Simulation summary

[PET-MAD, harmonic, on a structure that the potential relaxed and DFT didn't] KNbW₂Se₆ (P6̄2m, hexagonal): upper-to-lower edge frequency ratio of the lowest phonon band gap (machine-learning potential, 1 if no gap) = 1.15, zero-point energy from a machine-learned potential = 32.4 meV per atom, vibrational entropy at 298 K from a machine-learning potential = 331 J/(mol K)
[PBEsol+DMFT at 600 K] ScTi3O6 (R3), double counting: following, kelvin: 600: percentage of magnetic-ion-derived states at the poorer edge of the DMFT gap Eg, reported as 0 if Eg is zero or set by a wide band = 0.0 %, electronic heat capacity coefficient by DMFT = 21 mJ/(mol K²)
[PET-OMAD-S (machine-learned potential)] sphalerite ZnTe, P = 2 GPa: directionally averaged linear coefficient of thermal expansion (CTE) at 300 K = 6.046 ppm/°C, Grüneisen parameter at 300 K = 0.718, Cp (300 K) = 48.00 J/(mol K), 298.15 K entropy = 80.36 J/(mol K) [experiment: ZnTe (F-43m) at ambient pressure: linear thermal expansion coefficient = 8.2 10⁻⁶/K (300 K); ZnTe (sphalerite, F-43m) at ambient pressure: heat capacity = 51 J/(mol K) (298 K); ZnTe (zincblende, F-43m) at ambient pressure: Grüneisen parameter = 0.07 (low-temperature limit, from thermal expansion), standard entropy = 18.68 cal/(mol K) (298 K)]
[PBEsol, harmonic] RbPb₂ClF₄ (P4/mmm, tetragonal): upper bound over lower bound of the lowest phononic bandgap from DFT-PBEsol (taken as 1 without a gap) = 1, ZPE (PBEsol) = 28.9 meV per atom, phonon entropy at 298 K calculated with the PBEsol functional = 304.8 J/(mol K)